Calculated properties

We ran r2SCAN+rVV10 on a (001)-oriented surface of GdCBr (C2/m) (Br-terminated, with Gd beneath) and found that its cleavage energy Ecl is 14.7 meV Å⁻² and its azimuthally averaged tensile surface stress is 0.0 N/m.
When a (0001)-oriented surface of ScSiSe3 (R-3) (terminated by 3 Se, with Si beneath) is calculated with r2SCAN+rVV10, the cleavage energy Ecl is 18.0 meV Å⁻² and the azimuthally averaged tensile surface stress is 0.0 N/m.